Computed values

According to r²SCAN, SrCuInP2 in C2/m has a C11 of 64.6 GPa, a C12 of 23.7 GPa, a C13 of 37.6 GPa, a C22 of 143 GPa, a C23 of 20.2 GPa and a C33 of 74.3 GPa.

According to r²SCAN, Pt19Ag6Au5B4 in P1 has a volume of 15.1 Å³/atom.